Within r2SCAN, In5Co2Y [Immm] is found to have an E_form of -0.07 eV atom⁻¹. Within SCAN, Bi4GeTe7 [P-3m1] is found to have an atomic volume of 33.6 A^3/atom. Within LDA, WTi3N2 [Imm2] (remark: doubtful: the average over energy may be far from the value at the Fermi level itself, and can even change the other way) is found to have a density of states within about 0.2 eV of the Fermi energy of 0.679 states/eV per atom. Sr4GeS5 [I4] (1 GPa) was studied in PET-OMat-S (machine-learned potential), where its lowest optical-branch frequency at the BZ center (negative for an imaginary mode) equals 30.76 cm⁻¹.